Q: What does r²SCAN+D4 give for LaAg2Zn (#166)?
A: The unit cell volume (hexagonal axes) is 267.9 Å³, the number of atoms in the cell is 12 and the volume per atom is 22.33 Å³.

Task: estimate the r2SCAN result for Cd2Ti4N3 (#164).
Answer: unit cell volume (9 atoms) 114.6 Å³ and volume per atom 12.73 Å³